DFT results

Calculations on Cs<sub>2</sub>AgI (R-3m) with DFT (PBE) yield a unit cell volume (hexagonal axes) of 717.1 Å³ and a number of atoms in the cell of 12.
With r²SCAN+D3(BJ), we obtain for CaGaH<sub>5</sub> (P2<sub>1</sub>) a unit cell volume (14 atoms) of 144.1 Å³.